{"compound": "Ag2CdSiSe2S2", "space_group": "Fmm2", "method": "r²SCAN", "electron effective mass [m0]": 0.18}
{"compound": "rhombohedral Sb2TeSe2", "space_group": "#166", "method": "r2SCAN+rVV10", "average atomic basin volume of antimony from Bader analysis [Å³]": 23.7, "average atomic basin volume of tellurium from Bader analysis [Å³]": 33.3, "average atomic basin volume of selenium from Bader analysis [Å³]": 32.1}
{"compound": "Al0.9375In0.0625N/Ga0.9375Al0.0625N interface on GaN(0001)", "method": "HSE06 with spin–orbit coupling", "remark": "this method failed a lab check: barrier for holes", "valence-band edge of Al0.9375In0.0625N above that of Ga0.9375Al0.0625N [eV]": -0.472}
{"compound": "rhombohedral yttrium oxychloride (YOCl)", "space_group": "#166", "system": "at 300 K", "method": "r2SCAN+rVV10", "median group speed of heat-carrying modes in the direction of poorest heat conduction [km/s]": 1.8, "median phonon lifetime (heat-carrying modes, minimum-κ direction) [ps]": 70}
{"compound": "trigonal Nb2CuCS2", "space_group": "#156", "method": "PBEsol+DMFT", "highest long-lived on-site d-electron moment in the paramagnetic (PM) phase [μ_B]": 0.049, "maximum short-time (τ = 0) d-shell moment [μ_B]": 1.674, "quasiparticle mass renormalisation": 1.065}
{"compound": "PrPt2", "space_group": "Fd-3m", "method": "r2SCAN+rVV10", "a [Å]": 7.756, "experiment": "a = 7.709 Å"}
{"compound": "monoclinic BeCdHgS3 (beryllium cadmium mercury sulfide)", "space_group": "#8", "method": "PBEsol", "isotropic aggregate VS [km/s]": 2.145, "θD from elastic constants [K]": 260.5}
{"compound": "CuAu-ordered In0.5Al0.5As", "space_group": "#115", "method": "r2SCAN+rVV10 and r2SCAN", "mean longitudinal optical phonon energy [meV]": 34}
{"compound": "orthorhombic zinc germanium nitride (010) on an orthorhombic phosphorus (010) substrate", "method": "r2SCAN+rVV10", "work of separation [J m⁻²]": 0.550, "minimum atom–atom distance between film and substrate [Å]": 1.72, "interface dipole potential step ΔV [eV]": -0.0201}
{"compound": "orthorhombic Ag2PbGeS4", "space_group": "#40", "method": "r²SCAN", "elastic stiffness constant C11 [GPa]": 78.6, "elastic stiffness constant C12 [GPa]": 23.4, "elastic stiffness constant C13 [GPa]": 26.8, "elastic stiffness constant C22 [GPa]": 55.2, "elastic stiffness constant C23 [GPa]": 23.1, "elastic stiffness constant C33 [GPa]": 36.8}
{"compound": "orthorhombic scandium digermanide (ScGe2)", "space_group": "#63", "system": "(021) surface, terminated by Ge over Ge and Sc", "method": "r²SCAN", "Ge surface-atom displacement along the outward normal, referenced to the slab center [Å]": 0.01}
{"compound": "triclinic C18H28Cl4N4O10S2Zn", "space_group": "#2", "method": "r2SCAN+rVV10", "elastic stiffness constant C24 [GPa]": -5.6, "elastic stiffness constant C25 [GPa]": -2.8, "elastic stiffness constant C26 [GPa]": -0.9, "elastic stiffness constant C34 [GPa]": -2.2, "elastic stiffness constant C35 [GPa]": -3.7, "elastic stiffness constant C36 [GPa]": 3.5}